First-principles data

Compound & Space group & System & Theory & Remark & Result \\
\hline
MgZnS$_{2}$ & I$\bar{4}$2d, No. 122 & at 2 GPa & MACE-MPA-0 (machine-learned potential) & - & volume 21 A^3/atom \\
ordoñezite (ZnSb$_{2}$O$_{6}$) & - & tungsten-for-antimony substitution & r2SCAN with HSE06 band edges & further charges may be stable & zero-phonon line (ZPL) for hole capture at q = 0 2.57 eV; reorganisation energy λ for hole capture by a centre of charge 0 0.75 eV; average phonon energy for hole capture in charge state 0 71 meV; HR factor S, lower limit (h⁺ capture, charge state 0) 10.6; classical activation barrier to radiationless hole capture at a centre of charge 0 1.10 eV; emission peak energy for radiative hole capture in charge state 0 1.82 eV \\
ScPt$_{2}$Zn & I4/mmm, No. 139 & -2.25% uniaxial strain along [100], other dimensions held & r2SCAN meta-GGA & - & mean nearest-neighbour (NN) spacing 2.729 angstrom; shortest bond length from Zn to its first coordination sphere 2.726 angstrom; distance from Zn to its farthest first-shell neighbor 2.869 angstrom \\
Mo$_{4}$Ge$_{3}$Si$_{5}$ & P4mm, No. 99 & neutral molybdenum-on-germanium antisite defect (site 3 of 3), 48-atom cell & HSE06 hybrid DFT & - & electronic density of states near the Fermi level (within about 0.4 eV) 0.175 states/eV per atom \\
BaSrSbI & R3m & - & r2SCAN+rVV10 & - & energy separation ΔE to the next valence band 0.00 eV \\
SrScAgTe3 & P21/m & - & r2SCAN meta-GGA & - & volume 30 A^3/atom \\
hexagonal GaN & - & beryllium-for-gallium substitution next to a magnesium-for-gallium substitution & r2SCAN meta-GGA & the host may rearrange around Be_Ga–Mg_Ga(+1) & ε(−/+) − E$_{v}$ -0.33 eV \\
Nb(110)/MoSi$_{2}$(001) stack & - & - & r2SCAN+rVV10 & this method failed its lab check & work of separation (WoS) 4.40 J m-2; adhesion energy W$_{ad}$ (capped at twice the metal's surface energy) 4.40 J m-2; θ$_{c}$ 39 ° \\
Li2Ta4O11 & R-3c & (11-20) surface & r2SCAN meta-GGA & - & surface energy σ 1.1 J m-2 \\
K3Ba2US6 & C2/m & at 600 K & r2SCAN+rVV10 & - & ω at 50% κ$_{ph}$ accumulation (100 nm grains) 41 1/cm; ω at 90% κ$_{ph}$ accumulation (100 nm grains) 226 1/cm \\
SrGeNb2O8 & C2/m & - & CHGNet 0.3.0 (machine-learned potential) & without LO-TO splitting & highest Γ-point phonon frequency 864 1/cm \\
La$_{3}$Y$_{3}$Hg$_{3}$Mg$_{2}$Al & Imm2, No. 44 & - & MACE-MPA-0 (machine-learned potential) & - & compression modulus 47 GPa \\